Q: What does linear response in r²SCAN give for hafnium zirconium oxide (Hf$_3$ZrO) in C2/m, #12?
A: The electron-phonon coupling λ in r2SCAN is 0.34.